[PET-OMat-S (machine-learned potential)] TaRhFe [P63/mmc]: lowest optical phonon frequency at Γ (imaginary shown as negative) = 77.28 1/cm
[PBEsol] Cs₆TeSO₈F₂ [F-43m]: electron effective mass = 0.89 m0
[r2SCAN] HfSr₂O₄ [P4₂/ncm], T = 300 K: single-grain lattice thermal conductivity κl (a axis, 100 nm grain) = 2.3 W m⁻¹ K⁻¹, κL along b in a single 100 nm grain = 2.3 W m⁻¹ K⁻¹, grain-interior phonon thermal conductivity parallel to c at 100 nm grain size = 1.4 W m⁻¹ K⁻¹
[r2SCAN with HSE06 band edges] pyrope (Al₂Mg₃Si₃O₁₂), Si-on-Al antisite defect (Si_Al), under the most favorable growth conditions for the defect (remark: further charges may be stable): energy of defect formation with the Fermi level at the gap centre = 0.04 eV
[r2SCAN+U] MgVO3 [Cmcm], at 600 K: frequency below which phonons contribute 50% of κL in 100 nm grains = 102 1/cm, frequency below which phonons contribute 90% of κL in 100 nm grains = 527 1/cm
[r2SCAN] Pt₆Ba₂GeB [R-3m]: modulus of the germanium nuclear quadrupole coupling e²Qq/h = 48.9 MHz, position of the highest-frequency peak in the germanium NQR spectrum = 8.15 MHz, EFG asymmetry parameter η at the B site = 0.00
[r2SCAN+SOC] ordered Cs₁.₅K₀.₅InBr₃ [C2/m]: magnitude of the valence-band spin splitting = 0.00 meV, spin-splitting parameter α of the valence band = 0.00 eV Å, spin-splitting energy ΔE (CB) = 0.00 meV, conduction-band spin-splitting coefficient α = 0.00 eV Å
[r2SCAN] Al₅PtSc [P4/mmm]: bare Drude plasma energy = 5.16 eV, lowest of the three principal unscreened plasma energies = 3.81 eV, lowest plasmon energy = 16.52 eV, solar absorptance of an opaque sample = 43 %, fraction of daylight transmitted by a 10-nm-thick film = 18 %, hyperbolic spectral bandwidth Δ(ħω) = 0.00 eV